Y3AgO6 (P-1), at 600 K / r²SCAN / κ_lat 4.8 W/m-K / monoisotopic lattice thermal conductivity 4.8 W/m-K / phonon thermal conductivity κph in grains of size 100 nm 3.3 W/m-K / lattice thermal diffusivity 1.7 mm²/s / CV 2.89 MJ/(m³ K) / heat-capacity-weighted anharmonic linewidth (% of frequency) 4.7
rhombohedral KZn₄Sb₃O₁₂ (R3, rhombohedral), T = 600 K / r²SCAN / κ_lat 2.7 W/m-K / monoisotopic lattice thermal conductivity 2.7 W/m-K / phonon thermal conductivity κph in grains of size 100 nm 2.0 W/m-K / lattice thermal diffusivity 0.89 mm²/s / CV 3.06 MJ/(m³ K) / heat-capacity-weighted anharmonic linewidth (% of frequency) 3.3
orthorhombic Ti₂VO₆ (Pnnm, orthorhombic), T = 300 K / r2SCAN+U / κ_lat 5.2 W/m-K / monoisotopic lattice thermal conductivity 5.2 W/m-K / phonon thermal conductivity κph in grains of size 100 nm 3.8 W/m-K / lattice thermal diffusivity 1.8 mm²/s / CV 2.81 MJ/(m³ K) / heat-capacity-weighted anharmonic linewidth (% of frequency) 4.4
orthorhombic LaCrSe₃ (Pnma, orthorhombic), T = 300 K / r²SCAN / phononic part of the thermal conductivity for heat flow along the crystallographic a axis 2.3 W/m-K / lattice thermal conductivity along the b axis 4.8 W/m-K / κL,c 2.2 W/m-K